Task: estimate the PBE result for cubic Mn₂₀V₃C₆ in Fm3̄m.
Answer: volume of the unit cell (Z = 4) 1130 Å³

Task: estimate the LAK result for trigonal Cr₂N in P3̄1m.
Answer: unit cell volume 97.74 Å³ and number of atoms in the cell 9

Q: What does r2SCAN give for monoclinic Be₄SiC₃N₈ in C2?
A: The unit cell volume is 214.3 Å³, the number of atoms in the cell is 32 and the volume per atom is 6.698 Å³.

Task: estimate the MACE-MPA-0 (machine-learned potential) result for Sc3TaO7 in C2221.
Answer: volume of the conventional unit cell 527.0 Å³ and number of formula units Z 4

Q: What does r2SCAN give for Sn3Ge3Si2 in R3m?
A: The cell volume (hexagonal axes) is 636.0 Å³ and the number of formula units Z is 3.

Q: What does PBEsol give for rhombohedral Ga₃Al₂P₄Bi in R3m?
A: The cell volume (hexagonal axes, Z = 3) is 665.0 Å³.

Q: What does r2SCAN give for orthorhombic ordered Sc₀.₂Ga₀.₈N in Pmn2₁?
A: The cell volume V (80 atoms) is 914.4 Å³ and the volume per atom is 11.43 Å³.

Q: What does MS2 give for trigonal GaNaPH in P3m1?
A: The unit cell volume (Z = 1) is 70.14 Å³ and the volume per atom is 17.54 Å³.

Q: What does r2SCANh give for tetragonal Sn₁₆Cd₇Be₈CaP₃₂ in P4̄?
A: The volume of the unit cell is 1446 Å³ and the number of atoms in the cell is 64.

Q: What does HSE06 give for trigonal CuAuCo in P3m1?
A: The conventional cell volume (Z = 1) is 43.69 Å³.

Q: What does r2SCAN give for trigonal CuScAsCl in P3̄m1?
A: The volume of the unit cell is 162.9 Å³ and the number of formula units Z is 2.

Task: estimate the r2SCAN result for orthorhombic ordered Hf₀.₅Zr₀.₅Ge in Pmc2₁.
Answer: unit cell volume 147.8 Å³ and number of atoms in the cell 8

Task: estimate the r2SCAN+U+rVV10 result for hexagonal CoTlCl₃ in P6₃/mmc.
Answer: cell volume V 238.2 Å³ and number of atoms in the cell 10

Q: What does PBEsol give for NaCl-type ScP?
A: The cell volume V (8 atoms) is 145.0 Å³.

Task: estimate the r2SCAN result for LiF in Fm-3m.
Answer: cell volume V (8 atoms) 63.52 Å³

Task: estimate the MACE-MPA-0 (machine-learned potential) result for dolomite-type BaB₂TiO₆.
Answer: unit cell volume (hexagonal axes, 30 atoms) 372.9 Å³

Task: estimate the r2SCAN result for tetragonal NiPdGe in P4/nmm.
Answer: unit cell volume (Z = 2) 80.97 Å³

Task: estimate the PBEsol result for tetragonal NbLaO₄ in I4₁/amd.
Answer: unit cell volume (Z = 4) 388.8 Å³

Q: What does r2SCAN give for orthorhombic MoBaLiN₃ in Cmcm?
A: The conventional cell volume is 334.3 Å³ and the number of formula units Z is 4.

Q: What does r2SCAN+rVV10 give for monoclinic Zr₃O₇ in P2₁/c?
A: The unit cell volume is 434.0 Å³ and the number of formula units Z is 4.

Q: What does PBEsol give for tetragonal RuTi₂Zr in P4mm?
A: The volume of the unit cell is 66.91 Å³ and the number of atoms in the cell is 4.

Task: estimate the r2SCAN result for monoclinic InNaGe₂O₆ in C2/c.
Answer: cell volume 502.8 Å³ and number of formula units Z 4

Task: estimate the r2SCAN result for tetragonal InNaSe₂ in I4̄2d.
Answer: cell volume V (16 atoms) 485.0 Å³

Task: estimate the r2SCAN result for rhombohedral Ni₄BaP₂ in R3̄m.
Answer: volume of the conventional unit cell (hexagonal axes) 319.6 Å³ and number of atoms in the cell 21

Task: estimate the vdW-DF-cx result for cubic TiSi₂ in Fm3̄m.
Answer: unit-cell volume 210.7 Å³, number of formula units Z 4 and volume per atom 17.55 Å³

Task: estimate the r2SCAN+rVV10 result for PdAgCu3 in C2/c.
Answer: conventional cell volume 262.8 Å³ and number of atoms in the cell 20

Task: estimate the r2SCANh result for CuBS2 in I-42d.
Answer: volume of the unit cell (16 atoms) 225.0 Å³ and volume per atom 14.06 Å³

Task: estimate the PBEsol result for half-Heusler LiZnAs in F-43m.
Answer: unit cell volume (Z = 4) 204.4 Å³

Task: estimate the rev-vdW-DF2 result for tetragonal InCuSi in I4mm.
Answer: volume of the conventional unit cell 104.6 Å³ and number of atoms in the cell 6

Task: estimate the HSE06 result for triclinic CuSrLiCl₅F in P1.
Answer: conventional cell volume 196.0 Å³ and number of formula units Z 1

Q: What does r2SCAN+rVV10 give for trigonal Ti₄V₂C₃N₃ in P3m1?
A: The volume of the unit cell (12 atoms) is 116.4 Å³.

Task: estimate the PBEsol result for cubic Rh₂TaMg in Fm3̄m.
Answer: unit-cell volume 240.8 Å³ and number of formula units Z 4